| Crystal | Symmetry | System | Theory | Calculated min. direct gap [eV] |
|---|---|---|---|---|
| In2B3N5 | I-4m2, no. 119 | at 4 GPa | DFT-HSE06 | 1.744 |